Computed values

When tetragonal Mg₂ZnIn (P4/mmm) is calculated with r2SCAN meta-GGA, the formation energy from the elements is -0.07 eV atom⁻¹. When monoclinic FeRhSb₆ (C2/m) is calculated with r2SCAN meta-GGA, the formation energy from the elements is -0.20 eV atom⁻¹. When Bi3Al5O12 (Ia-3d) is calculated with HSE06 hybrid DFT, the formation energy from the elements is -2.34 eV atom⁻¹. We ran rSCAN on tetragonal RbAgPo (P4/nmm) and found that its formation energy from the elements is -0.57 eV atom⁻¹. When tetragonal CsNaMg₂P₂ (P4mm) is calculated with vdW-DF2, the formation energy from the elements is -0.76 eV atom⁻¹. When hexagonal MgSc₂GeO₆ (P-6m2) is calculated with r2SCAN meta-GGA, the formation energy from the elements is -2.97 eV atom⁻¹. We ran vdW-DF3-opt1 on tetragonal LaAgIn₃ (I4mm) and found that its formation energy from the elements is -0.38 eV atom⁻¹. We ran r2SCAN meta-GGA on tetragonal Ag₂AlGaS₄ (I-4) and found that its formation energy from the elements is -0.79 eV atom⁻¹. When tetragonal GdSb₂O₄I (P4/mmm) is calculated with r2SCAN meta-GGA, the formation energy from the elements is -2.01 eV atom⁻¹. When tetragonal PmCmV₂O₈ (I-4m2) is calculated with r2SCAN meta-GGA, the formation energy from the elements is -3.22 eV atom⁻¹. We ran RPA@r2SCAN on monoclinic InGa₂AlN₂Sb₂ (Pm) and found that its formation energy from the elements is -0.09 eV atom⁻¹. When orthorhombic SrCaSn₂O₆ (Pmn2₁) is calculated with r2SCAN meta-GGA, the formation energy from the elements is -2.48 eV atom⁻¹. When orthorhombic BiScO₄ (Cmmm) is calculated with r2SCAN meta-GGA, the formation energy from the elements is -2.14 eV atom⁻¹. We ran r2SCAN meta-GGA on cubic NaCaTlPb (F-43m) and found that its formation energy from the elements is -0.42 eV atom⁻¹. When rhombohedral Sc₄PtNi₂Al (R-3m) is calculated with MACE-MPA-0 (machine-learned potential), the formation energy from the elements is -0.67 eV atom⁻¹. We ran r2SCAN+rVV10 on monoclinic K₃Ce₂HfSe₆ (C2/m) and found that its formation energy from the elements is -1.82 eV atom⁻¹. We ran r2SCAN+rVV10 on triclinic C₁₈H₁₈N₄NiO₆ (P-1) and found that its formation energy from the elements is -0.34 eV atom⁻¹. When hexagonal Ce₅Sn₃ (P6₃/mcm) is calculated with r2SCAN meta-GGA, the formation energy from the elements is -0.72 eV atom⁻¹. When HfTi2AlN (Cmcm) is calculated with r2SCAN meta-GGA, the formation energy from the elements is -1.08 eV atom⁻¹. We ran r2SCAN meta-GGA on rhombohedral In₂AlGaSe₆ (R3m) (superlattice, 2/2 stacking) (remark: doubtful: it includes the strain energy of another functional's geometry) and found that its formation energy from the elements is -0.75 eV atom⁻¹. We ran optB86b-vdW on orthorhombic HfZrTa₂N₂ (Imma) (remark: doubtful: it includes the strain energy of another functional's geometry) and found that its formation energy from the elements is -1.28 eV atom⁻¹. When neodymium iridate pyrochlore is calculated with r2SCAN meta-GGA, the formation energy from the elements is -2.19 eV atom⁻¹. We ran DFT (PBEsol) on orthorhombic TaCo₆Al₅ (Cmmm) and found that its formation energy from the elements is -0.57 eV atom⁻¹. We ran r2SCAN meta-GGA on Al2VO4 (R-3m) and found that its formation energy from the elements is -2.84 eV atom⁻¹.